Computed values

| Compound | Space group | Theory | Remark | Semilocal E_g(surface)/E_g(bulk) [%] |
|---|---|---|---|---|
| MgCd2S3 | Cmc21 | derived from a search for surface states (r2SCAN+rVV10) | may differ on a face or cut of like energy | 97 |